[MACE-MPA-0 (machine-learned potential)] tetragonal intermetallic Hf₄Fe₃Ir (P4/mmm, tetragonal): cell volume (8 atoms) = 127.4 Å³
[PET-MAD-S 1.6 (machine-learned potential)] orthorhombic Y₄CSeS (Imma, orthorhombic): cell volume (28 atoms) = 669.9 Å³
[r2SCAN] orthorhombic LaSeS (Immm, orthorhombic): cell volume = 335.3 Å³, number of formula units Z = 4
[SevenNet-0 (machine-learned potential)] tetragonal intermetallic Ta₅VMo₄ (P4/mmm, tetragonal): cell volume = 167.2 Å³, number of formula units Z = 1, volume per atom = 16.72 Å³
[MACE-MPA-0 (machine-learned potential)] trigonal HgSiBi₂ (P3m1, trigonal): cell volume = 144.3 Å³, number of formula units Z = 1
[SevenNet-l3i5 (machine-learned potential)] orthorhombic ordered YMn₂Sn₁.₅Si₀.₅ (Amm2, orthorhombic) (remark: not the ground state): cell volume (20 atoms) = 379.5 Å³
[r2SCAN] Cs2BaNpO5 (Immm): cell volume = 373.1 Å³, number of formula units Z = 2, volume per atom = 20.73 Å³
[rev-vdW-DF2] triclinic Zr₂SO₃I₄ (P1, triclinic) (remark: doubtful: it relaxed to a cell whose proportions differ from the given one's by over 8%): cell volume = 274.1 Å³, number of atoms in the cell = 10
[PBEsol] rhombohedral potassium beryllium arsenide (K₄BeAs₂) (R3̄m, rhombohedral): cell volume (hexagonal axes, 21 atoms) = 704.9 Å³
[PW91+U] tetragonal SrFeCO₂ (P4/mmm, tetragonal): cell volume = 61.90 Å³, number of formula units Z = 1, volume per atom = 12.38 Å³
[PET-MAD-S 1.6 (machine-learned potential)] orthorhombic cadmium mercury lead selenide (CdHg₃PbSe₅) (Imm2, orthorhombic): cell volume = 628.1 Å³, number of formula units Z = 2
[r2SCAN+rVV10+SOC] LaCuAl (P-62m): cell volume (9 atoms) = 189.2 Å³